Computed values

Formula; Space group; Functional; Line resistivity at 8 nm linewidth and 300 K (square cross-section, spin-orbit effects included) [uOhm cm]
scandium iridium silicide ScIrSi; Pnma, #62; PBEsol; 95.8
Ta3Cu2; I4/mmm; PBEsol; 28.4